First-principles data

Q: What does PBE give for InGaPAs (Cm)?
A: The unit cell volume is 400.4 Å³ and the number of formula units Z is 4.

Q: What does PBEsol give for SiGe (P3m1)?
A: The unit cell volume is 171.3 Å³, the number of atoms in the cell is 8 and the volume per atom is 21.41 Å³.

Q: What does PBEsol+D3(BJ) give for ZnSe?
A: The conventional cell volume is 173.5 Å³ and the number of atoms in the cell is 8.

Task: estimate the rev-vdW-DF2 result for PbC11 (P-6m2).
Answer: unit cell volume (12 atoms) 139.3 Å³

Q: What does r²SCAN+rVV10 give for CoCu7 (Fmmm)?
A: The conventional cell volume is 363.0 Å³ and the number of atoms in the cell is 32.

Task: estimate the PBEsol result for BaBiAs (P21/m).
Answer: unit cell volume 194.3 Å³ and number of atoms in the cell 6

Q: What does r2SCAN give for ZrFeAl (Cmcm)?
A: The conventional cell volume (Z = 8) is 389.0 Å³ and the volume per atom is 16.21 Å³.

Task: estimate the RPBE result for magnesite (MgCO3).
Answer: unit cell volume (hexagonal axes, 30 atoms) 302.4 Å³

Task: estimate the PBEsol result for HfZrSe4 (P2_1/m).
Answer: volume of the unit cell (12 atoms) 268.5 Å³

Task: estimate the r2SCAN result for Sc2ZrRh5Si2 (P4/mbm).
Answer: volume of the unit cell (Z = 2) 314.6 Å³

Q: What does PBEsol give for Pb4SeS3 (Cmmm)?
A: The unit-cell volume (16 atoms) is 421.1 Å³ and the volume per atom is 26.32 Å³.

Task: estimate the r²SCAN+SOC result for Au4Cu2Zn3 (C2/m).
Answer: unit cell volume (18 atoms) 268.4 Å³